Within r2SCAN, monoclinic CdPbSe₄Sn₂ in P2/m (uniaxial strain ∥ [100]: -0.75%) is found to have a largest Sn–ligand distance in the first coordination shell of 3.057 Å.